DFT results

- zinc-blende boron phosphide, +2.4% uniaxial strain along [001], other dimensions held: DFT (LDA) hole effective mass (harmonic mean over directions) 0.278 m0, E(ε) − E(0) 6.933 meV atom⁻¹, longitudinal stress in uniaxial tension (+) or compression (−) 8.391 GPa
- ThB2C2 [No. 127]: DFT (r2SCAN) bulk elastic modulus 205 GPa
- CaHfN2 [R-3m]: r2SCAN+rVV10 density 7.94 g cm⁻³, energy relative to competing phases -195 meV atom⁻¹, E_coh 6.51 eV/atom
- Sr4P6N12Se [No. 217]: DFT (r2SCAN) density 3.72 g cm⁻³, E_coh 4.92 eV/atom
- Cs4Li2RuP4 [No. 111]: DFT (r2SCAN) density 3.74 g cm⁻³, energy relative to competing phases 134 meV atom⁻¹, E_coh 2.83 eV/atom
- La2C2I [No. 15]: r2SCAN+rVV10 magnetization M 0.00 Bohr magnetons per atom
- Y2(CO3)3 [Cm]: hybrid DFT (HSE06) static k value 10.4
- Sc3Cu4Si4 [Immm]: DFT (PBEsol) mean atomic volume 14.6 Å3/atom